First-principles data

* Ta2O5 in Cm: PBEsol cell volume (Z = 6) 535.8 Å³
* GaNb2PbSb2 in P-4m2: HSE06 unit cell volume (Z = 1) 123.6 Å³
* Cd8S5Se2Te in P3m1: PET-OMat-S (machine-learned potential) unit cell volume (16 atoms) 451.5 Å³
* BaTeO3 in P21/m: r2SCAN+rVV10 unit cell volume 183.2 Å³, number of formula units Z 2, volume per atom 18.32 Å³
* Pt2K4Te3Se in Cm: r2SCAN cell volume V 627.1 Å³, number of formula units Z 2, volume per atom 31.35 Å³
* Ni3Sb2S2 in R-3c: r2SCAN unit-cell volume (hexagonal axes) 724.1 Å³, number of atoms in the cell 42
* Ga2In5AlN6As2 in Imm2: PBEsol conventional cell volume 524.6 Å³, number of atoms in the cell 32
* FeRuBi2O6 in C2/m: PET-OMat-S (machine-learned potential) conventional cell volume 258.9 Å³, number of atoms in the cell 20
* Lu4Ba3O9 in R3: r2SCAN conventional cell volume (hexagonal axes) 780.2 Å³, number of atoms in the cell 48
* Fe4CaNaP4 in Cmmm: r2SCAN+rVV10 cell volume (Z = 2) 284.8 Å³
* HgPtPd4Gd2 in P4/mmm: r2SCAN volume of the conventional unit cell 145.4 Å³, number of formula units Z 1, volume per atom 18.17 Å³
* Y2BaSe3 in P-3m1: HSE06 unit cell volume 161.8 Å³, number of formula units Z 1
* Ge5C3 in R3m: PET-OMAD-S (machine-learned potential) cell volume V (hexagonal axes, 24 atoms) 355.0 Å³
* Sr2OCl2 in Cmmm: r2SCAN cell volume 240.6 Å³, number of atoms in the cell 10
* beta-Li3PO4 in Pmn21: LDA unit-cell volume (16 atoms) 147.5 Å³
* SnCdSb2 in P3m1: r2SCAN volume of the unit cell (Z = 1) 141.0 Å³, volume per atom 35.25 Å³
* NiPdFeCo in P2/m: r2SCAN conventional cell volume (4 atoms) 49.01 Å³
* Ti2SrBaO6 in Cm: PBE volume of the unit cell 257.6 Å³, number of atoms in the cell 20, volume per atom 12.88 Å³
* AlPtNi4 in C2/m: r2SCAN volume of the conventional unit cell 282.7 Å³, number of atoms in the cell 24
* BeCdSi2P4 in I-42m: r2SCAN+rVV10 unit cell volume 297.6 Å³, number of formula units Z 2
* olivine NiMgSiO4: r2SCAN+U cell volume V (28 atoms) 287.6 Å³
* Mg2SSe in F-43m: r2SCAN unit cell volume 1557 Å³, number of formula units Z 16, volume per atom 24.33 Å³
* GaInPAs in P3m1: LDA conventional cell volume 94.17 Å³, number of atoms in the cell 4
* InZnAu4Sr in I-4m2: PBEsol conventional cell volume (14 atoms) 275.3 Å³
* AuHf6Sb2 in P-62m: r2SCAN cell volume V (Z = 1) 192.9 Å³
* LuGaO3 in P2/m: GAM conventional cell volume 198.1 Å³, number of formula units Z 2
* Ca3TeO6 in P21/c: PBE cell volume (Z = 2) 267.8 Å³, volume per atom 13.39 Å³
* Rb3ClBr2 in P-3m1: MACE-MPA-0 (machine-learned potential) unit cell volume (6 atoms) 244.4 Å³
* Pb2Ta2O7 in Cmc21: r2SCAN+rVV10 unit cell volume 611.6 Å³, number of atoms in the cell 44
* WTaAl10 in P312: HSE06 cell volume (Z = 1) 187.1 Å³
* Mg2CaAs2 in P-3m1: PBEsol unit cell volume (5 atoms) 114.7 Å³, volume per atom 22.95 Å³
* NaCl-type CaSe: PBEsol volume of the unit cell (Z = 4) 202.0 Å³